DFT results

We ran r²SCAN on orthorhombic MnFeP (Pnma) and found that its ρ is 6.78 g/cm³, its energy above the convex hull of competing phases is 36 meV/atom, its E_coh per atom is 4.26 eV atom⁻¹ and its Fermi-level density of states is 0.19 per eV per atom. We ran r²SCAN on Na2Ru2Ge2B (I4/mmm) and found that its ρ is 5.39 g/cm³, its energy above the convex hull of competing phases is 47 meV/atom, its E_coh per atom is 4.29 eV atom⁻¹ and its Fermi-level density of states is 0.32 per eV per atom. We ran PBEsol on LiAuH₂S₂ (Pm, monoclinic) (at 6 GPa) and found that its ρ is 5.834 g/cm³, its average nearest-neighbor distance ⟨dNN⟩ is 1.741 Å, its minimum distance from Li to its nearest neighbors is 2.515 Å, its maximum distance from Li to its first-shell neighbors is 2.849 Å and its ΔV/V0 is -17.94 %. We ran r²SCAN on Ru₂GaAs (P2₁, monoclinic) and found that its ρ is 9.97 g/cm³, its energy above the convex hull of competing phases is 64 meV/atom, its E_coh per atom is 4.85 eV atom⁻¹ and its Fermi-level density of states is 0.17 per eV per atom. We ran r²SCAN on TiSn₇O₁₆ (Cmmm, orthorhombic) and found that its ρ is 6.61 g/cm³, its energy above the convex hull of competing phases is 13 meV/atom and its E_coh per atom is 5.08 eV atom⁻¹. When ScTi₈N₁₁ (C2/m, monoclinic) is calculated with r²SCAN, the ρ is 4.53 g/cm³, the energy above the convex hull of competing phases is 83 meV/atom, the E_coh per atom is 6.43 eV atom⁻¹ and the Fermi-level density of states is 0.30 per eV per atom. When ZnAl2SiN4 (Cmc21) is calculated with r²SCAN, the ρ is 4.09 g/cm³ and the E_coh per atom is 5.33 eV atom⁻¹. As measured, Sc2Se3 (Fddd) has a cohesive energy of 4.91 eV per atom (heats of formation). As measured, Sc2Se3 (Sc2S3 type, orthorhombic, Fddd) has a density of 4.55 g/cm³ (298 K). When Sc2Se3 (Pnma) is calculated with r²SCAN+rVV10, the ρ is 4.82 g/cm³, the energy above the convex hull of competing phases is 93 meV/atom and the E_coh per atom is 5.19 eV atom⁻¹. When CdMg3S4 (R-3m) is calculated with r²SCAN, the ρ is 3.553 g/cm³, the average nearest-neighbor distance ⟨dNN⟩ is 2.624 Å, the lattice parameter a is 3.726 Å, the unit-cell edge length c is 36.58 Å and the average of the 6 shortest interatomic distances from the S site is 2.637 Å. We ran r²SCAN+rVV10 on Cs₂TlCaBr₆ (Fm3̄m, cubic) and found that its ρ is 4.38 g/cm³, its energy above the convex hull of competing phases is 74 meV/atom and its E_coh per atom is 3.21 eV atom⁻¹. We ran r²SCAN on Sc₃Co₂Ni₇ (R3̄m, rhombohedral) and found that its ρ is 7.08 g/cm³. When BiNiON (P4/nmm, tetragonal) is calculated with r²SCAN (remark: elastically unstable), the ρ is 9.14 g/cm³. When Bi₁₀Te₃ (R3̄m, rhombohedral) is calculated with HSE06+D3, the ρ is 9.58 g/cm³ and the energy above the convex hull of competing phases is 2 meV/atom. We ran r²SCAN+rVV10 on amorphous Ge₂₀Sb₅Te₂₇S₄₈ (at.%) (remark: a learned potential made the glass) and found that its mass density is 3.83 g/cm³. We ran r²SCANh on Ca₇Ga₁₆SiSe₁₆S₁₆ (P2, monoclinic) and found that its ρ is 3.98 g/cm³ and its energy above the convex hull of competing phases is 75 meV/atom. When Sr₃W₂O₉ (R3̄c, rhombohedral) is calculated with r²SCAN (remark: elastically unstable), the ρ is 6.89 g/cm³. When FeScGeSe₅ (P1̄, triclinic) is calculated with r²SCAN+rVV10, the ρ is 4.73 g/cm³, the energy above the convex hull of competing phases is 68 meV/atom and the E_coh per atom is 4.12 eV atom⁻¹. Experiment gives La (P63/mmc) a cohesive energy of 103 kcal/mol. Experiment gives La (fcc, Fm-3m) a density of 6.15 g/cm³ (293 K). We ran r²SCAN on fcc La (Fm3̄m, cubic) (no spin) and found that its ρ is 6.25 g/cm³, its E_coh per atom is 3.92 eV atom⁻¹ and its Fermi-level density of states is 1.967 per eV per atom. As measured, TiO2 (phase not stated) has a cohesive energy of 1913 kJ/mol, or 6.609 eV per atom (atomisation enthalpy at 298 K). As measured, TiO2 (tetragonal) has a density of 4.23 g/cm³ (298 K). We ran r²SCAN on TiO2 (Pbcn) and found that its ρ is 4.28 g/cm³, its energy above the convex hull of competing phases is 16 meV/atom and its E_coh per atom is 6.77 eV atom⁻¹. We ran r²SCAN on ThGa₃ (P6₃/mmc, hexagonal) and found that its ρ is 8.91 g/cm³, its energy above the convex hull of competing phases is -2 meV/atom, its E_coh per atom is 4.18 eV atom⁻¹ and its Fermi-level density of states is 0.47 per eV per atom. When PdZn₁₁ (P6₃/mmc, hexagonal) is calculated with r²SCAN, the ρ is 8.17 g/cm³, the energy above the convex hull of competing phases is 0 meV/atom, the E_coh per atom is 1.82 eV atom⁻¹ and the Fermi-level density of states is 0.17 per eV per atom. When MgP₂ (Pna2₁, orthorhombic) is calculated with r²SCAN, the ρ is 2.07 g/cm³, the energy above the convex hull of competing phases is 63 meV/atom and the E_coh per atom is 3.31 eV atom⁻¹. When BaHfTe₂ (R3̄, rhombohedral) is calculated with r²SCAN, the ρ is 6.44 g/cm³, the energy above the convex hull of competing phases is 196 meV/atom and the E_coh per atom is 4.50 eV atom⁻¹. When ZrSnGe₂ (C2/m, monoclinic) is calculated with r²SCAN, the ρ is 7.02 g/cm³, the energy above the convex hull of competing phases is 73 meV/atom, the E_coh per atom is 4.57 eV atom⁻¹ and the Fermi-level density of states is 0.29 per eV per atom. When amorphous (SiO₂)₀.₇₈₅(La₂O₃)₀.₁₀₅(SrO)₀.₁₁ is calculated with r²SCAN+rVV10 (remark: a learned potential made the glass), the mass density is 3.43 g/cm³. Experimentally, MnTe (P63/mmc) has a cohesive energy of 585 kJ/mol (heats of formation). Experimentally, MnTe (α, NiAs type, P63/mmc) has a density of 6.08 g/cm³ (293 K, X-ray unit cell volume). We ran r²SCAN on MnTe (F-43m) and found that its ρ is 4.83 g/cm³, its energy above the convex hull of competing phases is 21 meV/atom and its E_coh per atom is 3.34 eV atom⁻¹. When Sc₅Ga₂Sb (Cmcm, orthorhombic) is calculated with r²SCAN, the ρ is 4.66 g/cm³, the energy above the convex hull of competing phases is -17 meV/atom, the E_coh per atom is 4.30 eV atom⁻¹ and the Fermi-level density of states is 0.48 per eV per atom. When RbScO₂ (Pna2₁, orthorhombic) is calculated with r²SCAN, the ρ is 3.48 g/cm³, the energy above the convex hull of competing phases is 23 meV/atom and the E_coh per atom is 5.53 eV atom⁻¹. We ran HSE06 on ZrSeTe (I2₁2₁2₁, orthorhombic) and found that its ρ is 4.253 g/cm³, its average nearest-neighbor distance ⟨dNN⟩ is 2.603 Å, its lattice parameter a is 6.329 Å, its cell length b is 6.471 Å, its unit-cell edge length c is 11.36 Å and its average of the 4 shortest interatomic distances from the Zr site is 2.640 Å. When CuZn₂Ga (Pmm2, orthorhombic) is calculated with r²SCAN+rVV10, the ρ is 8.05 g/cm³, the energy above the convex hull of competing phases is 82 meV/atom, the E_coh per atom is 2.64 eV atom⁻¹ and the Fermi-level density of states is 0.23 per eV per atom. When YPt₂Ga (P6₃/mmc, hexagonal) is calculated with r²SCAN, the ρ is 12.21 g/cm³, the energy above the convex hull of competing phases is 19 meV/atom, the E_coh per atom is 5.71 eV atom⁻¹ and the Fermi-level density of states is 0.49 per eV per atom. We ran r²SCAN on Mn₃Co₃Ga₂ (Pmmm, orthorhombic) and found that its ρ is 7.82 g/cm³, its energy above the convex hull of competing phases is 41 meV/atom, its E_coh per atom is 3.90 eV atom⁻¹ and its Fermi-level density of states is 0.53 per eV per atom.